DFT results

Q: What does DFT (r2SCAN) give for AuFe2Y5 (I4/mcm)?
A: The worst-axis ρ0λ is 41.3 ×10⁻¹⁶ Ω m² and the charge-current spin polarization Pj is 26 %.

Q: What does r²SCAN+rVV10 give for Ti2TeS3 (Pm)?
A: The titanium 3d density of states at the Fermi energy per eV per titanium atom is 0.53, the tellurium 5s density of states at the Fermi energy per eV per tellurium atom is 0.006, the tellurium 5p density of states at the Fermi energy per eV per tellurium atom is 0.086 and the sulfur 3p density of states at the Fermi energy per eV per sulfur atom is 0.071.

Task: estimate the hybrid DFT (HSE06) result for PtZnBa3O6 (R-3c).
Answer: high-frequency dielectric constant 4.41, refractive index 2.10, n_max − n_min 0.107, below-bandgap Fresnel reflectance 0.126 and αel 21.6 Å³ per formula unit

Q: What does HISS give for CsCl-type MnNi?
A: The theoretical Eg is 0.0 eV.
In the lab, MnNi (L1_0, P4/mmm) shows a band gap of 0 eV (a metal, no gap).

Task: estimate the hybrid DFT (HSE06) result for NbRb2Br6 (I4/mmm).
Answer: theoretical min. direct gap 1.45 eV

Q: What does r²SCAN+rVV10 with HSE06 band edges give for a zirconium vacancy in 1T-ZrS2 (in the growth that favours it most) (remark: further charges may be stable)?
A: The defect formation energy ΔHD,q (q = +2, EF = EV) is 2.98 eV, the defect formation energy ΔHD,q (q = +1, EF = EV) is 3.66 eV, the defect formation energy ΔHD,q (q = 0, EF = EV) is 3.23 eV, the defect formation energy ΔHD,q (q = -1, EF = EV) is 4.74 eV, the defect formation energy ΔHD,q (q = -2, EF = EV) is 5.47 eV and the defect formation energy ΔHD,q (q = -3, EF = EV) is 7.47 eV.

Q: What does r²SCAN+rVV10 give for tin(100) on lanthanum oxybromide (001) (remark: this method failed a lab check: a work of adhesion's change between two substrates)?
A: The W_sep is 0.290 J m⁻².

Task: estimate the r²SCAN+rVV10 with HSE06 band edges result for europium incorporated on the germanium sublattice in Ge4Se3S (P-1) (site 2i at 0.24 0.87 0.38).
Answer: number of unpaired spins in charge state 0 7